compound, symmetry, functional, result
tetragonal Ba1 In3 Li1, I-4m2, MACE-MPA-0 (machine-learned potential), unit cell volume (Z = 2) 292.1 Å³
GeH, P63/mmc, HSE06+D3, unit cell volume (8 atoms) 162.2 Å³
Cu2ZnGeTe4, I-42m, MACE-MPA-0 (machine-learned potential), unit cell volume 454.0 Å³; number of atoms in the cell 16; volume per atom 28.37 Å³
galena (PbS), Fm-3m, MS2, unit cell volume (Z = 4) 209.3 Å³
tetragonal Al1 Cu1 Sn1 Te4, I-4, AM05, unit cell volume (Z = 2) 432.8 Å³
rhombohedral Al2 As1 P1, R3m, PBEsol, "unit cell volume (hexagonal axes, 12 atoms) 259.9 Å³"
hcp La, -, PBE, unit cell volume (2 atoms) 75.67 Å³
cubic Ge1 O6 Re1 Sr2, Fm-3m, r2SCAN, unit cell volume (Z = 4) 474.4 Å³
rhombohedral Ba2 O16 Zr7, R-3, MACE-MPA-0 (machine-learned potential), unit cell volume (hexagonal axes) 1023 Å³; number of atoms in the cell 75; volume per atom 13.64 Å³
orthorhombic Al4 P2 S3, Cmc21, HSE06, unit cell volume (Z = 12) 2354 Å³; volume per atom 21.80 Å³
cubic Ga4 N3 P1, P-43m, PBEsol, unit cell volume 106.6 Å³; number of atoms in the cell 8; volume per atom 13.33 Å³
orthorhombic Ba3 Li2 Lu2 Na1 O9 Y1, C2221, r2SCAN+rVV10, unit cell volume (72 atoms) 1040 Å³
ZrTe2, P63mc, r2SCAN+rVV10, unit cell volume (Z = 2) 189.7 Å³
orthorhombic Co1 Hf2 La1 N4, Pmma, r2SCAN, unit cell volume 196.3 Å³; number of formula units Z 2
Mg3Zn2Sn, P4/mmm, r2SCAN, unit cell volume 116.9 Å³; number of formula units Z 1
orthorhombic Au1 La2, Pnma, r2SCAN, unit cell volume (Z = 4) 367.3 Å³; volume per atom 30.61 Å³
monoclinic Al3 Au2 Y1, C2/m, r2SCAN, unit cell volume 678.6 Å³; number of formula units Z 6
rhombohedral B16 Ni8 O48 Sn7 V1, R-3, r2SCAN+U, "unit cell volume (hexagonal axes, Z = 3) 2254 Å³; volume per atom 9.390 Å³"
tetragonal K2 O2 Zn1, I4/mmm, revTPSS, unit cell volume (Z = 2) 205.4 Å³; volume per atom 20.54 Å³
Ba5PtAg, P21/m, r2SCAN, unit cell volume 681.0 Å³; number of formula units Z 2
trigonal C3 Nb1 Ta2, P-3m1, r2SCAN, unit cell volume 66.95 Å³; number of atoms in the cell 6
rhombohedral F12 Pd1 Rb2 Zn3, R-3m, r2SCAN, unit cell volume (hexagonal axes) 846.7 Å³; number of atoms in the cell 54
orthorhombic Ba2 Ge1 Sn1, Amm2, r2SCAN, unit cell volume (8 atoms) 292.7 Å³
monoclinic Re1 S4 Sn1, C2/m, rVV10, unit cell volume (12 atoms) 257.3 Å³
trigonal Bi1 In1 S2, P-3m1, optB86b-vdW, unit cell volume (4 atoms) 106.4 Å³
cubic Pt1 Zn2 Zr1, F-43m, r2SCAN, unit cell volume 258.3 Å³; number of formula units Z 4; volume per atom 16.14 Å³
hexagonal Ba2 O4 Ti1, P6222, r2SCAN, unit cell volume (21 atoms) 415.0 Å³
monoclinic Bi4 Br2 Ru1, C2/m, r2SCAN+rVV10, unit cell volume (Z = 4) 879.8 Å³; volume per atom 31.42 Å³
orthorhombic Eu1 H2, Pnma, PET-OMat-S (machine-learned potential), unit cell volume 161.8 Å³; number of formula units Z 4; volume per atom 13.48 Å³
cubic Ag2 Mg1, Fd-3m, LDA, unit cell volume 435.3 Å³; number of formula units Z 8; volume per atom 18.14 Å³
cubic Pu1 Te1, Pm-3m, PBEsol, unit cell volume 51.91 Å³; number of atoms in the cell 2; volume per atom 25.96 Å³
Mo4Cu, I4/m, r2SCAN+SOC, unit cell volume (Z = 2) 149.9 Å³